Computed values

Within r2SCAN+rVV10, BaSbO2(OH)3 (P-1) is found to have a cell volume of 223.8 Å³ and a number of formula units Z of 2. Within PBEsol, Zn3SSeTe (P3m1, trigonal) is found to have a cell volume (Z = 1) of 138.2 Å³. Within SCAN+rVV10, AuAg3 (Pmm2) is found to have a cell volume (Z = 1) of 67.43 Å³. Within r2SCAN, tetragonal CdNaPS$_{4}$ (No. 82) is found to have a cell volume of 373.2 Å³ and a number of formula units Z of 2. rhombohedral ZnSiN$_{2}$ (No. 160) was studied in PBE, where its cell volume (hexagonal axes) equals 129.0 Å³ and its number of atoms in the cell equals 12. orthorhombic AlB$_{6}$Sb$_{7}$ (No. 42) was studied in PBE+D3(BJ), where its cell volume equals 1239 Å³ and its number of formula units Z equals 4. CuHg2BSe3S (P1) was studied in PBEsol, where its cell volume (8 atoms) equals 169.4 Å³. Within LDA, tetragonal lead iridium oxide Pb$_{2}$IrO$_{4}$ (No. 139) is found to have a cell volume (14 atoms) of 192.8 Å³ and a volume per atom of 13.77 Å³. tetragonal intermetallic ZrWAl$_{6}$ (No. 123) was studied in EAM (force field) (remark: doubtful: it relaxed to a cell whose proportions differ from the given one's by over 8%), where its cell volume (8 atoms) equals 140.5 Å³ and its volume per atom equals 17.56 Å³. Within MACE-MPA-0 (machine-learned potential), orthorhombic gold indium tin antimonide Au$_{3}$In$_{5}$Sn$_{3}$Sb (No. 38) is found to have a cell volume of 650.7 Å³ and a number of formula units Z of 2. Within r2SCAN, orthorhombic intermetallic Mg$_{2}$Pd$_{2}$Au$_{7}$ (No. 71) is found to have a cell volume of 389.2 Å³, a number of formula units Z of 2 and a volume per atom of 17.69 Å³. Within PET-OMAD-S+D3(BJ) (machine-learned potential), hexagonal BiK$_{3}$ (No. 194) is found to have a cell volume (8 atoms) of 322.4 Å³ and a volume per atom of 40.30 Å³.